DFT results

CuZn<sub>2</sub>InSe<sub>4</sub> (I-42m, No. 121) by HSE06, on the structure from r²SCAN+rVV10 => high-frequency dielectric constant (HSE06) 6.92